Computed values

Task: estimate the HSE06+D3(BJ) result for WTeCl$_{4}$ (space group P-1).
Answer: E$_{f}$ -0.70 eV per atom